DFT results

With SevenNet-0 (machine-learned potential), we obtain for MnRuPt₃Ni₃ (space group #99) (remark: doubtful: it relaxed to a cell whose proportions differ from the given one's by over 8%) a conventional cell volume (8 atoms) of 105.0 Å³.

With DFT (LDA), we obtain for β-MgPd₃ a conventional cell volume of 57.91 Å³, a number of atoms in the cell of 4 and a volume per atom of 14.48 Å³.

With DFT (PBEsol), we obtain for PbSn₅C₆ (space group #156) a conventional cell volume (Z = 1) of 194.6 Å³.

Calculations on vacancy-ordered double perovskite Cs2TeCl6 (space group Fm-3m) with r²SCAN+rVV10 yield a conventional cell volume (36 atoms) of 1115 Å³.

Calculations on HgPb₂Sn₂Te₅ (space group #44) with DFT (r2SCAN) yield a conventional cell volume (20 atoms) of 649.1 Å³.

With r²SCAN+rVV10, we obtain for Ag₆TcCl₁₂ (space group #148) a conventional cell volume (hexagonal axes) of 1299 Å³ and a number of formula units Z of 3.

With MACE-MPA-0 (machine-learned potential), we obtain for Ag₄Al₃ (space group #8) a conventional cell volume of 236.0 Å³, a number of atoms in the cell of 14 and a volume per atom of 16.86 Å³.

With PET-OMat-S (machine-learned potential), we obtain for ZrSi₄C₅ (space group #160) a conventional cell volume (hexagonal axes, 30 atoms) of 349.5 Å³.

Calculations on CaMoO₃ (space group #74) with DFT (r2SCAN) yield a conventional cell volume (Z = 4) of 239.0 Å³ and a volume per atom of 11.95 Å³.

Calculations on Y₂Cu₂Te (space group #187) with PET-OMat-S (machine-learned potential) yield a conventional cell volume of 116.7 Å³ and a number of formula units Z of 1.

Calculations on antiperovskite Co₃InN with DFT (PBE) yield a conventional cell volume of 56.97 Å³ and a number of formula units Z of 1.

Calculations on SrTiO₃ (space group #99) with CHGNet 0.3.0 (machine-learned potential) yield a conventional cell volume (Z = 1) of 61.75 Å³ and a volume per atom of 12.35 Å³.